Compound	Symmetry	Theory	Result
SrRuCoAs2	I-4m2	BLYP	D(E) averaged from about 0.2 eV below to about 0.2 eV above E_F 0.465 states/eV per atom
LuBiO4	P21/c	r2SCAN	CBM effective mass 0.33 m₀